| Formula | Symmetry | Case | Theory | Remark | Result |
|---|---|---|---|---|---|
| GaP | - | cadmium atom occupying a gallium lattice site adjacent to a cadmium atom occupying a gallium lattice site | HSE06 | shallow levels aren't counted | upper limit of the stable charge-state range -1 e; lowest stable charge state -2 e |
| rutile SnO2 | P42/mnm | Ta on Sn's site next to Zn on Sn's site | HSE06 | shallow levels aren't counted | upper limit of the stable charge-state range 1 e; lowest stable charge state -1 e |
| Si | - | indium substitutional adjacent to a carbon substitutional | HSE06 | shallow levels aren't counted | upper limit of the stable charge-state range 0 e; lowest stable charge state -1 e |
| GaAs | - | oxygen atom occupying an arsenic lattice site adjacent to a beryllium atom occupying a gallium lattice site | HSE06 | shallow levels aren't counted | upper limit of the stable charge-state range 0 e |
| CuAu-I ordered InGaAs2 | P-4m2 | Te on As's site next to a vacancy of As, an ordered alloy | HSE06 | shallow levels aren't counted | upper limit of the stable charge-state range 2 e; lowest stable charge state 0 e |
| HfZrO4 | Pc | titanium atom occupying a hafnium lattice site adjacent to a gallium atom occupying a hafnium lattice site, compositionally ordered alloy | HSE06 | the host may rearrange around Ga_Hf–Ti_Hf(+2); shallow levels aren't counted | upper limit of the stable charge-state range 2 e |
| beta-Si3N4 | - | hafnium atom occupying a silicon lattice site | HSE06 | shallow levels aren't counted | upper limit of the stable charge-state range 0 e |
| monoclinic ZrO2 | P21/c | zirconium-site vacancy adjacent to a germanium atom occupying a zirconium lattice site | HSE06 | the host may rearrange around Ge_Zr–v_Zr(0); shallow levels aren't counted | upper limit of the stable charge-state range 0 e |
| beta-Ga2O3 | C2/m | hydrogen at an interstitial site adjacent to a titanium atom occupying a gallium lattice site | HSE06 | shallow levels aren't counted | upper limit of the stable charge-state range 2 e; lowest stable charge state 1 e |
| h-BN | P63/mmc | N on B's site | HSE06 | N_B(+2) may not be converged; shallow levels aren't counted | upper limit of the stable charge-state range 2 e |
| AlAs | - | oxygen atom occupying an arsenic lattice site adjacent to an oxygen atom occupying an arsenic lattice site | HSE06 | shallow levels aren't counted | upper limit of the stable charge-state range 2 e |
| α-quartz SiO2 | P3221 | oxygen interstitial adjacent to hydrogen at an interstitial site | HSE06 | shallow levels aren't counted | upper limit of the stable charge-state range 1 e; lowest stable charge state -1 e |
| rutile TiO2 | P42/mnm | magnesium atom occupying a titanium lattice site adjacent to a gallium atom occupying a titanium lattice site | HSE06 | sensitive to the host's soft mode; the host may rearrange around Ga_Ti–Mg_Ti(+2); shallow levels aren't counted | upper limit of the stable charge-state range 2 e |
| HfO2 | Pca21 | vacancy of O next to a vacancy of O | HSE06 | shallow levels aren't counted | upper limit of the stable charge-state range 4 e; lowest stable charge state -4 e |